Computed values

compound  space group  system  method  paramagnetic DMFT band gap [eV]  largest persistent on-site moment along one axis in the paramagnetic DMFT solution [μB]  maximum instantaneous local moment along a single axis (DMFT) [μB]
trigonal Ni11Ir  #164  double counting: following, bands: r2scan, kelvin: 600  r2SCAN+DMFT at 600 K, paramagnetic  0.0  0.31  1.02